the WO3(001)/trigonal La2O3(01-11) interface was studied in r2SCAN+rVV10 with HSE06 band edges, where its valence band lineup (WO3 measured from La2O3) equals -1.73 eV and its conduction band lineup (WO3 measured from La2O3) equals -5.34 eV.
P4/nmm LaOF(001) on I-42d CuPN2(101) was studied in r2SCAN+rVV10 with HSE06 band edges, where its valence band lineup (LaOF measured from CuPN2) equals -0.434 eV and its conduction band lineup (LaOF measured from CuPN2) equals 2.67 eV.
I4/mmm Ca4Bi2O(001) on Pbam Bi2Al4O9(010) was studied in r2SCAN+rVV10 with HSE06 band edges, where its valence band lineup (Ca4Bi2O measured from Bi2Al4O9) equals 4.21 eV and its conduction band lineup (Ca4Bi2O measured from Bi2Al4O9) equals 1.27 eV.
Within r2SCAN+rVV10 with HSE06 band edges, the CdP2(100)/KBiS2(10-14) interface is found to have a valence band lineup (CdP2 measured from KBiS2) of 1.07 eV.